At the r2SCAN meta-GGA level, Ca2ZnGe (space group P21/m) shows a cell volume V (8 atoms) of 199.3 Å³. At the vdW-DF-cx level, HgGaBr (space group P3m1) shows a unit cell volume of 85.26 Å³, a number of atoms in the cell of 3 and a volume per atom of 28.42 Å³. According to r2SCAN meta-GGA, Hf3Cd (space group Pm-3n) has a conventional cell volume (8 atoms) of 170.2 Å³ and a volume per atom of 21.27 Å³. According to r2SCAN meta-GGA, Fe4CoPt3 (space group I4/mmm) has a unit cell volume of 214.1 Å³, a number of atoms in the cell of 16 and a volume per atom of 13.38 Å³. According to LAK, InGaPAs (space group Pmm2) has a unit cell volume of 101.3 Å³, a number of atoms in the cell of 4 and a volume per atom of 25.33 Å³. According to r²SCAN+rVV10, KSrHgSb (space group F-43m) has a unit-cell volume of 517.9 Å³, a number of formula units Z of 4 and a volume per atom of 32.37 Å³. According to WC, HgSnS (space group P21/m) has a unit cell volume of 148.4 Å³ and a number of formula units Z of 2. According to rev-vdW-DF2, Ge4SSe3 (space group Cc) has a cell volume of 729.0 Å³ and a number of formula units Z of 4. According to rVV10, Sb3InSe2S2Te2 (space group Cm) has a volume of the unit cell of 570.3 Å³ and a number of atoms in the cell of 20. According to PET-OMat-S+D3(BJ) (machine-learned potential), AsSbSeTe2 (space group R3m) has a volume of the conventional unit cell (hexagonal axes) of 829.3 Å³, a number of formula units Z of 6 and a volume per atom of 27.64 Å³. According to r²SCAN+SOC, CsAu2F3 (space group Immm) has a volume of the unit cell (12 atoms) of 252.5 Å³. At the PET-OMAD-S (machine-learned potential) level, Pb4SnSe3Te2 (space group R3m) shows a cell volume (hexagonal axes, Z = 3) of 897.3 Å³. According to rev-vdW-DF2, Sn4C3Ge (space group P3m1) has a unit cell volume (Z = 1) of 152.1 Å³ and a volume per atom of 19.01 Å³. According to DFT (PBEsol), Pd2AgSn6 (space group C2/m) has a volume of the conventional unit cell (18 atoms) of 399.0 Å³ and a volume per atom of 22.17 Å³. At the SevenNet-l3i5 (machine-learned potential) level, Hf4CrCN4 (space group R3m) shows a unit cell volume (hexagonal axes) of 340.9 Å³, a number of atoms in the cell of 30 and a volume per atom of 11.36 Å³. According to r2SCAN meta-GGA, Cs2LiLaBi2 (space group P-4m2) has a unit-cell volume of 262.3 Å³ and a number of atoms in the cell of 6.